Task: estimate the r²SCAN result for Ca₂Ir₂ZnGa₃ [Cm].
Answer: resistivity–mean free path product along the worst axis 57.7 ×10⁻¹⁶ Ω m²

Q: What does r²SCAN give for pyrite-type MgO₂?
A: The elastic modulus c11 is 268 GPa, the elastic modulus c12 is 79.7 GPa and the elastic modulus c44 is 93.3 GPa.

Q: What does r²SCAN give for IrSi₂(111) [Fm-3m]?
A: The surface energy γ is 1.13 J/m^2.

Q: What does r2SCAN+rVV10 give for CuGe₂O₅ [Pmma]?
A: The maximum magnetic moment on an individual atom is 0.62 μB, the μ_0M_s is 0.00 T and the energy gain of the FM state over the most stable alternative spin configuration is -21 meV per magnetic atom.

Q: What does r²SCAN give for Ca2MgZn2 [Immm]?
A: The imaginary part of the interband dielectric function at 3 eV is 4.1 and the imaginary part of the interband dielectric function at 5 eV is 3.4.

Task: estimate the r2SCAN+rVV10 result for the Pt(001)/CaZrO₃(001) interface (remark: this method failed a lab check: a work of adhesion's change between two substrates).
Answer: work of separation 1.58 J/m^2, adhesion energy Wad (capped at twice the metal's surface energy) 1.58 J/m^2 and contact angle θ 112 °

Q: What does HSE give for a substitutional lithium impurity at the mercury site in stannite Cu₂HgSnS₄?
A: The charge-state transition level (-1/0) referenced to the VBM is 0.03 eV and the charge-state transition level (-1/0) under the CBM is 0.66 eV.

Task: estimate the r²SCAN result for HfGa2F8 [C2/m].
Answer: arithmetic mean of the Voigt and Reuss shear moduli 19.21 GPa, polycrystalline Young's modulus (Hill) 51.63 GPa, Hill-averaged Poisson ratio 0.344, longitudinal wave velocity of the polycrystalline aggregate 3.972 km/s and isotropic aggregate VS 1.937 km/s

Task: estimate the TM result for TaWN(11-20) [P3m1] (t_film = 7.6 Å).
Answer: electron work function 3.98 eV

Task: estimate the r²SCAN result for SrAgGa [P-6m2].
Answer: spectral reflectance R(λ) at 450 nm 62 %, spectral reflectance R(λ) at 550 nm 61 %, spectral reflectance R(λ) at 633 nm 66 % and spectral reflectance R(λ) at 650 nm 69 %

Q: What does r2SCAN shifted to the HSE06 gap + spin-orbit coupling give for LiBi3S5 [C2/m]?
A: The calculated absorption onset energy minus bandgap is 0.04 eV, the lowest photon energy with direct absorption coefficient α_dir ≥ 10 μm⁻¹ is 1.83 eV, the linear absorption coefficient (direct transitions, 589 nm) is 27 per μm and the maximum theoretical PV efficiency for a 0.5-micrometer-thick absorber (direct absorption only) is 30.6 %.

Q: What does HSE give for UHSBr [R3m]?
A: The calculated bandgap energy is 2.28 eV.

Q: What does r²SCAN give for BaAg₂SiS₄ [I222] (cell parameters taken from BaAg₂SiSe₄) (remark: without LO-TO splitting)?
A: The highest-frequency Γ mode without LO–TO splitting is 465 cm^-1.

Q: What does r²SCAN give for amorphous Fe57B20Nb13Co10 (remark: a learned potential made the glass; this method failed its lab check)?
A: The lattice thermal conductivity κL at 300 K is 0.82 W/m-K.

Task: estimate the r²SCAN result for FeGa [P6/mmm].
Answer: maximum magnetic moment on an individual atom 2.38 μB, μ_0M_s 0.00 T, absolute DOS spin polarization at EF 0.00 % and energy gain of the FM state over the most stable alternative spin configuration -35 meV per magnetic atom

Task: estimate the r2SCAN+rVV10 result for PoS₂ [C2/m].
Answer: mean atomic volume 26.9 Å³ per atom

Q: What does r²SCAN give for FrKI₂ [R-3m] ((0001) biaxial strain, ε = +1.5%)?
A: The static dielectric constant ε0 is 5.4.

Task: estimate the r2SCAN+rVV10 result for CsRbAs2P [Fmmm].
Answer: minimum As–P interatomic distance 2.27 angstrom, minimum Rb–P interatomic distance 3.53 angstrom and minimum Cs–P interatomic distance 3.75 angstrom

Q: What does r2SCAN + spin-orbit coupling give for SrYCuSe₃ [Cmcm]?
A: The undoped electrical conductivity over relaxation time at 600 K is 1.3e-05 ×10¹⁸ per Ω m s and the undoped electrical conductivity over relaxation time at 900 K is 0.0017 ×10¹⁸ per Ω m s.

Q: What does r2SCAN with HSE06 band edges give for Ho on Ca's site in CaLaGa3S7 [P21] (in the growth that favours it most)?
A: The midgap formation energy is 0.21 eV.

Task: estimate the r2SCAN+rVV10 shifted to the HSE06 gap result for Cs₂RbInAs₂ [Ibam].
Answer: calculated absorption onset energy minus bandgap 0.28 eV, lowest photon energy with direct absorption coefficient α_dir ≥ 10 μm⁻¹ 2.20 eV, linear absorption coefficient (direct transitions, 589 nm) 7.8 per μm and maximum theoretical PV efficiency for a 0.5-micrometer-thick absorber (direct absorption only) 24.8 %

Task: estimate the r²SCAN result for NaBaAsO₄ [P3m1].
Answer: formation enthalpy -2.26 eV per atom

Q: What does LDA give for YScSe₂(11-20) [R3m] (t_film = 9.6 Å)?
A: The electron work function is 3.49 eV.

Q: What does HSE give for La₂ScCrSe₆ [P2₁/c]?
A: The calculated direct band gap is 1.21 eV.